Cs2KOBr in P4/mmm, tetragonal | vdW-DF3-opt1 | lowest ω_opt(Γ) (< 0 if imaginary): -29.82 1/cm
Cs2NaZnF6 in Fm-3m, cubic, external pressure of 4 GPa | GGA-PBEsol | lowest ω_opt(Γ) (< 0 if imaginary): 84.37 1/cm
K4H2ClBr in P2/m, monoclinic, +3% (001) biaxial strain, out-of-plane dimension fixed | PBEsol+D3 | lowest ω_opt(Γ) (< 0 if imaginary): 49.61 1/cm
Ru3Ni2 in Cmmm, orthorhombic | HSE06 hybrid DFT | lowest ω_opt(Γ) (< 0 if imaginary): 72.93 1/cm